Calculated properties

cubic Y-Al compound Y3Al in Pm-3m, No. 221 by the learned potential PET-MAD, at its own relaxed structure and not DFT's => equilibrium volume predicted by a machine-learned interatomic potential 27.25 Å3/atom, formation energy from a machine learning potential at its own optimized geometries -0.202 eV/atom, ΔE_MLIP vs. competing phases (all phases MLIP-relaxed) 64 meV/atom